First-principles data

tetragonal barium zinc germanide BaZn2Ge2 (I4/mmm) was studied in r2SCAN, where its resistivity times mean free path along worst axis equals 49.6 ×10⁻¹⁶ Ω m².